We ran r²SCAN with HSE06 band edges on the S_N defect in BeCN₂ [I4̄m2] (in equilibrium with the host's decomposition products) and found that its E_form (EF at midgap) is 3.04 eV.
When holes in AgGaTeSe [Cc] is calculated with HSE06 with spin–orbit coupling, the maximum S²σ/τ at room temperature for abs(S) ≥ 100 μV/K is 4.0 ×10¹⁰ W/(m K² s) and the maximum S²σ/τ at 600 K for abs(S) ≥ 100 μV/K is 21 ×10¹⁰ W/(m K² s).
We ran r²SCAN+rVV10 with HSE06 band edges on CdGeAs₂ (110)/InP (110) and found that its valence band offset ΔEv (positive if lower in InP) is 0.486 eV and its conduction band offset ΔEc (positive if lower in InP) is -0.442 eV.
When Zn₃Dy [Pnma] is calculated with DFT (r2SCAN), the reflectivity (450 nm) is 54 %, the reflectivity (550 nm) is 54 %, the reflectivity (633 nm) is 56 % and the reflectivity (650 nm) is 56 %.
We ran DFT (r2SCAN) on Ta₂Cu₂TeSe₃ [P3m1] and found that its atomic volume is 20 Å^3/atom.
We ran r²SCAN+D3(BJ) on a sheet of SiP (two layers, turned 180°, P over a hollow) and found that its ionization potential (IP) is 5.6 eV.
When TaSr₃NaO₆ [R3̄c] is calculated with DFT (r2SCAN), the highest lattice vibrational frequency is 729 cm-1, the mean vibrational frequency is 285 cm-1, the Debye temperature from the mean phonon frequency is 547 K, the largest gap in the vibrational density of states (VDOS) is 78 cm-1, the zero-point energy (ZPE) is 53.0 meV per atom and the gravimetric heat capacity at constant volume (298 K) is 0.406 J g⁻¹ K⁻¹.
We ran r²SCAN+rVV10 on Ba₁₂P₆N [R3̄] and found that its average net Bader charge per Ba atom is 1.17 e, its average net Bader charge per P atom is -2.00 e and its average net Bader charge per N atom is -1.91 e.
We ran r²SCAN+D3(BJ) on a two-dimensional crystal of TiCu₂Te₃ [P2₁/m] (1L nanosheet) and found that its energy of cleavage is 0.4 J m⁻².
When NbSeF₉ [R3] is calculated with r²SCAN+rVV10, the convex hull distance ΔE_hull is 0.0 meV per atom, the cohesive energy is 4.27 eV atom⁻¹ and the density is 3.52 g cm⁻³. Experiment gives NbSeF9 (R3) a density of 3.15 g/cm³ (single crystal, X-ray density, X-ray diffraction).
When Al₂PtBa [Cmcm] is calculated with DFT (r2SCAN), the NN Pt–Al separation is 2.55 Å and the NN Ba–Pt separation is 3.28 Å.
When MgNa₄Si₂Se₆ [C2] is calculated with DFT (r2SCAN) (remark: signs depend on the cell's orientation), the electro-optic tensor element r22 is 0.40 pm/V, the electro-optic tensor element r61 is 0.39 pm/V, the electro-optic tensor element r32 is -0.35 pm/V, the electro-optic tensor element r41 is -0.25 pm/V, the electro-optic tensor element r52 is 0.22 pm/V and the electro-optic tensor element r43 is -0.14 pm/V.